First-principles data

At the strained cells' levels (r²SCAN, without spin-orbit coupling) level, MgHg3S4 in I-42m (temperature: 900, bands: hse06, carriers: holes, doping: 19) shows a deformation potential constant for holes of 1.6 eV. According to strained cells' levels (r²SCAN, without spin-orbit coupling), Ag3Au3Nb2Te8 in R3m, rhombohedral (temperature: 300, bands: hse06, carriers: holes, doping: 19) has a deformation potential constant for holes of 1.3 eV. At the strained cells' levels (r²SCAN, without spin-orbit coupling) level, Zr2N2Se in P6_3/mmc, hexagonal shows a deformation potential constant for holes of 0.8 eV. According to strained cells' levels (r²SCAN, without spin-orbit coupling), half-Heusler TaFeSb (temperature: 900, bands: hse06, carriers: holes, doping: 19) has a deformation potential constant for holes of 1.5 eV. At the strained cells' levels (r²SCAN, without spin-orbit coupling) level, Zr2N2S in P6_3/mmc, hexagonal shows a deformation potential constant for holes of 0.8 eV. At the strained cells' levels (r²SCAN, without spin-orbit coupling) level, Ag2Au2SiSe4 in C2, monoclinic (temperature: 900, bands: hse06, carriers: holes, doping: 19) shows a deformation potential constant for holes of 2.7 eV. At the strained cells' levels (r²SCAN, without spin-orbit coupling) level, Ga4SiSb2Se in I-42m, tetragonal shows a deformation potential constant for holes of 2.0 eV.